Within r2SCAN meta-GGA, VMoNi4 in C2/m is found to have an absorption of a small sphere in water (400 to 700 nm) of 8.0 μm²/μm³ and an absorption of a small sphere in water (700 to 1350 nm) of 3.4 μm²/μm³.